[DFT (r2SCAN)] rhombohedral Cd3ZnS3Se (R3m): ΔEf = -0.83 eV atom⁻¹
[DFT (PBEsol)] GaAlP2 (C2/m): frequency of the lowest Γ-point optical mode (negative values denote imaginary frequencies) = 70.99 1/cm, lattice thermal conductivity at 300 K, averaged over x, y and z = 29.33 W/(m·K), isotopically pure lattice thermal conductivity κ_pure at 300 K, averaged over x, y and z = 30.02 W/(m·K)